DFT results

| Compound | Space group | Method | Result |
|---|---|---|---|
| Zn2SnSiN4 | I-4 | HSE06 | volume of the conventional unit cell 188.2 Å³; number of formula units Z 2; volume per atom 11.76 Å³ |
| WSeO6 | P312 | MACE-MPA-0 (machine-learned potential) | volume of the conventional unit cell (Z = 1) 87.58 Å³ |
| Ca3ScNSb2 | No. 71 | MACE-MPA-0 (machine-learned potential) | volume of the conventional unit cell (Z = 2) 343.7 Å³; volume per atom 24.55 Å³ |
| Nb2CSi | No. 31 | PET-OMat-S (machine-learned potential) | volume of the conventional unit cell 114.6 Å³; number of atoms in the cell 8 |
| NbHg | No. 51 | r2SCAN | volume of the conventional unit cell (4 atoms) 76.16 Å³; volume per atom 19.04 Å³ |
| BaSr2Zn2Ge2 | R-3m | r²SCAN+rVV10 | volume of the conventional unit cell (hexagonal axes) 639.7 Å³; number of formula units Z 3; volume per atom 30.46 Å³ |
| wurtzite gallium(III) arsenide | - | PET-MAD-S 1.6 (machine-learned potential) | volume of the conventional unit cell (Z = 2) 91.36 Å³; volume per atom 22.84 Å³ |
| B2 potassium iodide | - | PBE | volume of the conventional unit cell (Z = 1) 81.86 Å³; volume per atom 40.93 Å³ |
| scandium(III) chloride | No. 148 | PBE+D3 | volume of the conventional unit cell (hexagonal axes, Z = 6) 618.5 Å³ |
| manganese monofluoride | No. 115 | r²SCAN+U+rVV10 | volume of the conventional unit cell (Z = 2) 64.08 Å³ |
| Ba2CaZn3O3S3 | No. 146 | MACE-MPA-0 (machine-learned potential) | volume of the conventional unit cell (hexagonal axes, Z = 3) 739.7 Å³; volume per atom 20.55 Å³ |
| C2I4O2Pt2 | No. 15 | rVV10 | volume of the conventional unit cell (40 atoms) 1130 Å³ |
| TlThF5 | No. 11 | r2SCAN | volume of the conventional unit cell 239.0 Å³; number of formula units Z 2; volume per atom 17.07 Å³ |
| In3AsTe3 | No. 8 | r²SCAN+rVV10 | volume of the conventional unit cell (Z = 2) 469.3 Å³; volume per atom 33.52 Å³ |
| Ba4Pt8AsP3 | C222 | PBEsol | volume of the conventional unit cell 833.4 Å³; number of formula units Z 2 |
| Cu2OS | R-3m | PET-OMat-S (machine-learned potential) | volume of the conventional unit cell (hexagonal axes, 12 atoms) 141.2 Å³; volume per atom 11.76 Å³ |
| Y20Ge12C | No. 10 | r2SCAN | volume of the conventional unit cell (Z = 1) 808.5 Å³ |
| AuCu4Mg3Zn | No. 42 | PBEsol | volume of the conventional unit cell 522.2 Å³; number of formula units Z 4 |
| Y4ZnSb | No. 216 | r2SCAN | volume of the conventional unit cell 2689 Å³; number of formula units Z 16 |
| CsBiO2 | C2/c | r2SCAN | volume of the conventional unit cell (16 atoms) 393.1 Å³ |
| Ca6SiGeO2 | No. 44 | LDA | volume of the conventional unit cell 392.2 Å³; number of formula units Z 2; volume per atom 19.61 Å³ |
| Fe2MnSi | Fm-3m | vdW-DF2 | volume of the conventional unit cell 184.8 Å³; number of atoms in the cell 16 |
| LaCoB | No. 129 | r²SCAN+rVV10 | volume of the conventional unit cell (6 atoms) 106.5 Å³ |
| Ba2CuZnGe2 | P-6m2 | r2SCAN | volume of the conventional unit cell (Z = 1) 161.3 Å³ |
| CsBa31Ti7PN32 | No. 1 | r²SCANh | volume of the conventional unit cell 1516 Å³; number of formula units Z 1 |
| P4N3Cl11 | No. 146 | r²SCAN+rVV10 | volume of the conventional unit cell (hexagonal axes, Z = 3) 1374 Å³ |
| FeNi3Be4 | No. 123 | r2SCAN | volume of the conventional unit cell (Z = 1) 71.04 Å³ |
| CuAl2B6 | R-3m | MACE-MPA-0 (machine-learned potential) | volume of the conventional unit cell (hexagonal axes, Z = 3) 225.1 Å³ |
| SiSn | No. 187 | r2SCAN | volume of the conventional unit cell 108.4 Å³; number of formula units Z 2; volume per atom 27.10 Å³ |
| MgHfIr2 | No. 225 | r2SCAN | volume of the conventional unit cell (16 atoms) 255.7 Å³ |
| ThGeF8 | No. 6 | r²SCAN+rVV10 | volume of the conventional unit cell (Z = 1) 146.4 Å³ |
| Cs2SnCl3Br | I4mm | r2SCAN | volume of the conventional unit cell 547.6 Å³; number of formula units Z 2 |